Computed values

HfZrRhPd (space group F-43m) | DFT-r2SCAN | lightness in the CIE L*a*b* color space 75 | a* 7 | CIELAB yellow-blue coordinate b* 29 | C* (CIELAB color) 30
MoZn7 (space group Fm-3m), (110) surface | DFT-r2SCAN | γ_surf 1.36 J/m²
TlSn2Br5 (space group I4/mcm) | r2SCAN+rVV10 | m_e* (∥ ab) 0.31 m₀
aluminium (Al) (space group Fm-3m), uniaxially strained by -3.6% along [111], zero transverse strain | DFT-r2SCAN | mean NN distance 2.757 angstrom | d_min(Al–first shell) 2.757 angstrom | longest Al bond length in the first coordination shell 2.824 angstrom
HfAu3 (space group Pmmn) | PBEsol with spin–orbit coupling | total e–ph coupling constant 0.36 | percentage of the electron-phonon coupling constant λ from the three lowest branches 31 % | superconducting critical temperature T_c 0.00 K | T_c^aniso 0.00 K | phonon-enhanced Sommerfeld coefficient 5.0 mJ/(K² mol of formula units) | total density of states at E_F (spin up + spin down) 0.39 per eV per atom
hexagonal gallium(III) nitride, interstitial N paired with a substitutional Si impurity at the Ga site | DFT-HSE06 | (+1/+2) thermodynamic transition level above the valence band edge 1.03 eV | (+1/+2) thermodynamic transition level below the conduction band edge 2.17 eV | (0/+1) thermodynamic transition level above the valence band edge 1.80 eV | (0/+1) thermodynamic transition level below the conduction band edge 1.40 eV
Mg2IrSn2 (space group C2/m) | DFT-r2SCAN (remark: elastically unstable) | ρ_calc 7.36 g/cm^3
ordered Sc0.8Al0.2N (space group P63/mmc) | DFT-r2SCAN | magnetic moment per atom 0.00 μB/atom
Ag5Te2Se2 (space group C2/m) | r2SCAN+rVV10 | EFG tensor eigenvalue V_zz for Te 48.0 ×10²¹ V/m² | asymmetry parameter η of the Te EFG tensor 0.08 | EFG tensor eigenvalue V_zz for Se 14.1 ×10²¹ V/m² | asymmetry parameter η of the Se EFG tensor 0.06
AgZn3GaS5 (space group P1), Zn-on-Ga antisite defect, at (0.01, 0.19, 0.6) on Wyckoff site 1a, growth optimized to form this defect | r2SCAN with HSE06 band edges (remark: further charges may be stable) | E_form (E_F at midgap) -0.08 eV
non-crystalline LaAlO3, substitutional Si impurity at the O site, site-averaged, E_F at the VBM, chemical potentials referenced to elemental Si and molecular O2 | DFT-r2SCAN (remark: the same calculation in HSE06 failed its lab check; a learned potential made the glass) | formation energy E^f[X^q] at q = +2 1.68 eV | formation energy E^f[X^q] at q = +1 5.11 eV | formation energy E^f[X^q] at q = 0 8.06 eV | formation energy E^f[X^q] at q = -1 11.67 eV | formation energy E^f[X^q] at q = -2 14.75 eV
cubic BaF2 (space group Fm-3m), Ba vacancy | r2SCAN with HSE06 band edges (remark: further charges may be stable) | zero-phonon line energy E_ZPL for capture of an electron by the defect with charge -1 5.78 eV | Franck–Condon relaxation energy on electron trapping by the -1 charge state 3.46 eV | average phonon energy for electron capture in charge state -1 32 meV | Huang–Rhys factor S (lower bound, electron capture, q = -1) 109.0 | classical ΔE_b for nonradiative electron capture at charge -1 0.39 eV | peak photon energy emitted if electron capture by the -1 charge state is radiative 2.32 eV
BaTe2F10 (space group C2/c), p-type transport | HSE06 with spin–orbit coupling | thermoelectric power (TEP) at 600 K with doping of 1e+18 per cubic centimetre 790 μV K⁻¹ | thermoelectric power (TEP) at 600 K with doping of 1e+19 per cubic centimetre 591 μV K⁻¹ | thermoelectric power (TEP) at 600 K with doping of 1e+20 per cubic centimetre 393 μV K⁻¹ | thermoelectric power (TEP) at 600 K with doping of 1e+21 per cubic centimetre 194 μV K⁻¹
ordered Ga0.5Al0.5N (space group I-42d), electron transport | r2SCAN with spin–orbit coupling | highest power factor normalised by the relaxation time at 300 K 2.1 ×10¹⁰ W/(m K² s) | highest power factor normalised by the relaxation time at 600 K 9.5 ×10¹⁰ W/(m K² s) | highest power factor normalised by the relaxation time at 900 K 23 ×10¹⁰ W/(m K² s)
ScPd4Al3 (space group R-3m), (01-15) surface | DFT-r2SCAN | work function Φ 4.21 eV
AgZr2(PO4)3 (space group R-3c) | DFT-r2SCAN | static dielectric constant κ 13.4
RbF(100)/Te2O5(100) junction | r2SCAN+rVV10 | interfacial work of separation 0.149 J/m² | shortest nearest-neighbor distance across the interface 2.59 angstrom | dipole potential step across the interface -0.713 eV
TaNbCrMn (space group F-43m) | DFT-r2SCAN | calculated band gap in the presence of spin-orbit coupling 0.00 eV
Ca3LaSb3 (space group P213) | r2SCAN+rVV10 | first-neighbor distance r(Ca–Sb) 3.15 angstrom | first-neighbor distance r(La–Sb) 3.18 angstrom
Rh2Pt3 (space group I4/mmm) | MS-PBEl | electronic DOS in a window of about ±0.4 eV centered on the Fermi energy 1.513 states/eV per atom
Cu6Au2Ga (space group C2/m) | DFT-r2SCAN | PDOS(E_F) of copper 3d orbitals per eV per atom of Cu 0.089 | PDOS(E_F) of gold 5d orbitals per eV per atom of Au 0.089 | PDOS(E_F) of gallium 4s orbitals per eV per atom of Ga 0.11 | PDOS(E_F) of gallium 4p orbitals per eV per atom of Ga 0.47
Bi(0001)/B-terminated aluminium diboride-type ZrB2(0001) | r2SCAN+rVV10 | interfacial work of separation 1.55 J/m² | angle of contact 0 degrees | separation between the metal and substrate slabs 2.19 angstrom
Ba2TiSe4 (space group P21/m), evaluated at temperature T = 300 K | r2SCAN+rVV10 | lattice thermal conductivity κ_L of an individual 100 nm crystallite along the a axis 0.62 W/m-K | κ_L ∥ b (within one 100 nm grain) 0.71 W/m-K | intragranular κ_lat along the c axis (grain size 100 nm) 0.75 W/m-K
distrontium divanadate (Sr2V2O7) (space group C2/m), H in an interstitial position | r2SCAN with HSE06 band edges | ZPL (h⁺ capture at q = 0) 3.42 eV | reorganisation energy λ for hole capture by a centre of charge 0 0.98 eV | free-to-bound emission peak (radiative hole capture, initial q = 0) 2.44 eV | PL band width W(300 K) for hole capture by the 0 state 0.71 eV